DFT results

SrSiF6 (strontium hexafluorosilicate) (space group R-3); r2SCAN; volume of the unit cell (hexagonal axes) 278.9 Å³; number of atoms in the cell 24; volume per atom 11.62 Å³
Fe2Tl3Cl9 (space group P63/mmc); r2SCAN+U+rVV10; cell volume 703.9 Å³; number of formula units Z 2; volume per atom 25.14 Å³
YGa2 (space group P6/mmm); PET-OMAD-S (machine-learned potential); volume of the conventional unit cell 60.53 Å³; number of formula units Z 1
RuFe3Sr2Si4 (space group P4/nmm); r2SCAN; volume of the unit cell (20 atoms) 360.8 Å³